DFT results

When Rb₃MoN₃ (No. 63) is calculated with r²SCAN, the formation energy relative to the convex hull is 0.0 meV/atom, the cohesive energy is 3.65 eV per atom and the crystallographic density Dx is 4.30 g/cc.
When Li2NiP2O7 (P21) is calculated with r²SCAN+U, the formation energy relative to the convex hull is 9 meV/atom and the crystallographic density Dx is 3.06 g/cc.
When Gd₂CF₂ (No. 164) is calculated with r²SCAN, the formation energy relative to the convex hull is 0.0 meV/atom, the cohesive energy is 6.07 eV per atom and the crystallographic density Dx is 7.84 g/cc.
We ran r²SCAN on CaZr(SO₄)₃ (No. 161) and found that its formation energy relative to the convex hull is 2 meV/atom, its cohesive energy is 5.15 eV per atom and its crystallographic density Dx is 2.53 g/cc.
We ran r²SCAN on Nb3Cl7 (Cmce) and found that its formation energy relative to the convex hull is 0.0 meV/atom, its cohesive energy is 4.38 eV per atom and its crystallographic density Dx is 3.68 g/cc. Measurements on it find a density of 3.78 g/cm³.
When C19H20O4 (P1) is calculated with r²SCAN+rVV10, the formation energy relative to the convex hull is 170 meV/atom, the cohesive energy is 4.98 eV per atom and the crystallographic density Dx is 1.41 g/cc.
We ran r²SCAN+rVV10 on FrAs₂S₄ (No. 2) and found that its formation energy relative to the convex hull is 23 meV/atom, its crystallographic density Dx is 4.32 g/cc and its ΔEf with SOC is -0.497 eV per atom.
We ran r²SCAN on RbPd₂S₃ (No. 166) and found that its formation energy relative to the convex hull is 0.0 meV/atom, its cohesive energy is 3.70 eV per atom and its crystallographic density Dx is 4.54 g/cc.